DFT results

Mn3Rh2Pt (space group P-3m1) by r2SCAN -> density of states at the Fermi level with spin-orbit coupling 0.29 per eV per atom, cohesion energy calculated with SO coupling 4.75 eV/atom
Al₃AuPdNiHf₃ (space group P6̄) by r2SCAN -> density of states at the Fermi level with spin-orbit coupling 0.30 per eV per atom